Computed values

Q: What does PET-OMAD-S (machine-learned potential) give for rock-salt BaSe in Fm-3m (at 1.5 GPa)?
A: The mean linear thermal expansion coefficient at 300 K is 13.50 10⁻⁶/K, the mean Grüneisen parameter at 300 K is 1.505, the heat capacity at constant pressure at 300 K is 49.78 J/(mol K) and the entropy at 298.15 K is 90.64 J/(mol K).
When BaSe (Fm-3m) at ambient pressure is measured, the standard entropy is 89.6 J/(mol K) (298 K).

Q: What does a learned potential, harmonic, on a structure that the potential relaxed and DFT didn't give for Rb2ZrAs2 in Ibam?
A: The ratio of the lowest phonon gap's upper edge to its lower (1 if there is no gap) by a learned potential is 1.27, the zero-point energy by a learned potential is 21.3 meV per atom and the vibrational entropy at 298 K by a learned potential is 227.5 J/(mol K).

Q: What does PBEsol, harmonic give for CsNbB2O6 in Cm (element: Cs)?
A: The ratio of the lowest phonon gap's upper edge to its lower (1 if there is no gap) by PBEsol is 1.24, the zero-point energy by PBEsol is 92.0 meV per atom, the vibrational entropy at 298 K by PBEsol is 211 J/(mol K), the mean frequency of Cs's vibrations by PBEsol is 50 cm⁻¹ and the mean force constant of Cs by PBEsol is 23 N/m.

Q: What does PBEsol, harmonic give for orthorhombic K2NaP in Cmcm (element: Na)?
A: The ratio of the lowest phonon gap's upper edge to its lower (1 if there is no gap) by PBEsol is 1.12, the zero-point energy by PBEsol is 22.0 meV per atom, the vibrational entropy at 298 K by PBEsol is 170.0 J/(mol K), the mean frequency of Na's vibrations by PBEsol is 148 cm⁻¹, the mean force constant of Na by PBEsol is 38 N/m and the root-mean-square displacement of Na along one axis at 0 K by PBEsol is 0.0831 Å.

Q: What does DFT (PBEsol) give for NiAs-type SnCu in P63/mmc?
A: The lowest optical phonon at the zone centre (negative if imaginary) is 115.1 cm⁻¹, the mean linear thermal expansion coefficient at 300 K is 15.71 10⁻⁶/K, the thermal expansion coefficient across the c axis at 300 K is 15.71 10⁻⁶/K, the thermal expansion coefficient along the c axis at 300 K is 15.72 10⁻⁶/K, the mean Grüneisen parameter at 300 K is 1.966 and the heat capacity at constant pressure at 300 K is 49.88 J/(mol K).

Q: What does r2SCAN+rVV10, harmonic, at constant volume give for K6CaTeSe3 in P63mc (element: K)?
A: The harmonic heat capacity at 298 K by r2SCAN is 267 J/(mol K).

Task: estimate the PBEsol, harmonic result for cubic ErMg3 in Fm-3m.
Answer: ratio of the lowest phonon gap's upper edge to its lower (1 if there is no gap) by PBEsol 1.65, zero-point energy by PBEsol 30.6 meV per atom and vibrational entropy at 298 K by PBEsol 138.8 J/(mol K)

Q: What does a learned potential, harmonic, on a structure that the potential relaxed and DFT didn't give for Mg10O10S in P2?
A: The ratio of the lowest phonon gap's upper edge to its lower (1 if there is no gap) by a learned potential is 1, the zero-point energy by a learned potential is 74.9 meV per atom and the vibrational entropy at 298 K by a learned potential is 290 J/(mol K).